Simulation summary

[DD-r2SCANH with spin-orbit coupling] Tl4Ba3O5 (R3m): calculated energy band gap = 2.07 eV
[PET-MAD-S 1.6 (machine-learned potential)] GaAlNP (Pmm2): polycrystalline shear modulus in the Voigt-Reuss-Hill approximation = 70.98 GPa, isotropic Young's modulus in the Voigt–Reuss–Hill (VRH) scheme = 178.7 GPa, polycrystalline Poisson's ratio ν (Hill average) = 0.259, H_V (empirical estimate) = 10.72 GPa, polycrystalline longitudinal elastic wave velocity v_l = 7.483 km/s, v_t (polycrystal) = 4.267 km/s
[GGA-PBE] Rb4CrS4 (P-42_1c): average volume per atom = 33.8 Å3/atom
[r²SCAN] SrEu3O4 (Pm-3m): density = 7.70 g/cm3, energy above the lowest-energy combination of other phases = 16 meV per atom, atomization energy per atom = 5.46 eV/atom, total density of states (TDOS) at E_F = 0.30 per eV per atom
[GGA-PBEsol] Pt3Ga (I4/mcm): density of states within about 0.4 eV of the Fermi energy = 0.537 states/eV per atom, polycrystalline shear modulus in the Voigt-Reuss-Hill approximation = 73.18 GPa, isotropic Young's modulus in the Voigt–Reuss–Hill (VRH) scheme = 199.8 GPa, elastic stiffness coefficient c11 = 370.1 GPa, elastic stiffness coefficient c12 = 158.5 GPa, elastic stiffness coefficient c13 = 210.3 GPa
[GGA-PBEsol] CdZnSe2 (P-4m2): formation energy = -0.60 eV/atom
[r²SCAN] Ag2Sn (R-3m): average volume per atom = 20.2 Å3/atom
[r2SCAN+rVV10] Sr4Bi2O (I4mm): average volume per atom = 31.2 Å3/atom
[GGA-PBE] Na3P (Fm-3m): lowest optical-branch frequency at the BZ center (negative for an imaginary mode) = 104.7 cm-1
[GGA-PBEsol] Zr2RuC (P6_3/mmc): elastic stiffness coefficient c33 = 352.8 GPa, elastic stiffness coefficient c44 = 60.86 GPa, polycrystalline Poisson's ratio ν (Hill average) = 0.311, polycrystalline longitudinal elastic wave velocity v_l = 6.075 km/s, v_t (polycrystal) = 3.183 km/s, elastic-constant Debye temperature T_D = 428.0 K
[PET-OMat-S (machine-learned potential)] BiSb (P21/m), (010) surface, 6.7 Å film: surface energy γ = 0.52 J/m2
[r2SCAN+rVV10] FeCrO2(OH)2 (Pm): site magnetic moment (max.) = 3.81 μB, spontaneous magnetization = 0.36 T, energy gain of the FM state over the most stable alternative spin configuration = -139 meV per magnetic atom
[r2SCAN+rVV10] cubic BAs: net spin moment = 0.00 μB per atom
[GGA-PBE] YMgBiSb (P4/nmm), neutral vacancy on the Y sublattice (VY), 32-atom cell (remark: doubtful): density of states within about 0.4 eV of the Fermi energy = 0.385 states/eV per atom
[r²SCAN] MgCoNi (P3m1): formation energy = -0.06 eV/atom
[HSE] CsSnI3 (Pnma): calculated smallest valence-to-conduction band separation at the same k-point = 1.13 eV, calculated band gap including spin-orbit coupling = 0.75 eV
[GGA-PBE] Sr2CuO3 (Immm), neutral O vacancy (next to 2 Cu), 30-atom cell: maximum atomic displacement in the host lattice = 0.158 Å
[GFN1-xTB (tight binding)] 2H-SiC, -2.25% biaxial strain in the (10-10) plane, other dimensions held: lowest optical-branch frequency at the BZ center (negative for an imaginary mode) = 226.4 cm-1
[r2SCAN+D4] Bi2ZnO3Cl2 (Pnma) (remark: without LO-TO splitting): highest phonon wavenumber at q = 0 (without LO–TO splitting) = 735 cm-1
[r²SCAN] Mo2CH (P6_3/mmc): density = 8.89 g/cm3, energy above the lowest-energy combination of other phases = 77 meV per atom, atomization energy per atom = 5.38 eV/atom, total density of states (TDOS) at E_F = 0.62 per eV per atom
[PET-OMat-S (machine-learned potential)] Zn2CdHgTe4 (P-42m): polycrystalline shear modulus in the Voigt-Reuss-Hill approximation = 17.02 GPa, isotropic Young's modulus in the Voigt–Reuss–Hill (VRH) scheme = 44.40 GPa, elastic stiffness coefficient c11 = 51.25 GPa, elastic stiffness coefficient c12 = 30.34 GPa, elastic stiffness coefficient c13 = 31.36 GPa, elastic stiffness coefficient c33 = 52.41 GPa
[r²SCAN] K2OsTaO6 (P4/mmm): density = 7.40 g/cm3, atomization energy per atom = 5.68 eV/atom
[r²SCAN] BeB3P3O13 (P1): formation energy = -2.45 eV/atom
[PET-OMAD-S (machine-learned potential)] Ag3Rh (Pm-3m): v_t (polycrystal) = 1.775 km/s, elastic-constant Debye temperature T_D = 238.0 K
[r²SCAN] ZnMnO2 (R-3m): net spin moment = 0.00 μB per atom
[r2SCAN+rVV10] RbIn4Br5 (P4): density = 4.97 g/cm3, energy above the lowest-energy combination of other phases = 45 meV per atom, atomization energy per atom = 2.83 eV/atom
[MS2] In2NP (P3m1): calculated energy band gap = 0.00 eV
[r²SCAN] Cs4LuSc3O8 (P2_12_12_1): net spin moment = 0.00 μB per atom
[r²SCAN] TlPdF3 (Fd-3m): spin polarisation of the current along its most favourable direction = 0.0 %, max. AM spin splitting = 0.00 eV, avg. altermagnetic splitting ΔE_avg = 0.000 eV, E(lowest non-altermagnetic order) − E(lowest altermagnetic order) = 0.0 meV per magnetic atom
[rSCAN] Mg2GeSiN4 (Pc), N-site S (SN) (site 1 of 4), 12.5% S: net magnetic moment of the simulation cell (spin only) = 0.980 μB, maximum site-projected spin moment = 0.131 μB
[PET-OMAD-S (machine-learned potential)] TlBiTe2 (R-3m) (remark: without LO-TO splitting): highest phonon wavenumber at q = 0 (without LO–TO splitting) = 112 cm-1
[r²SCAN] Rh3CdIn2 (P4/mmm): density = 11.01 g/cm3, atomization energy per atom = 4.14 eV/atom, total density of states (TDOS) at E_F = 0.206 per eV per atom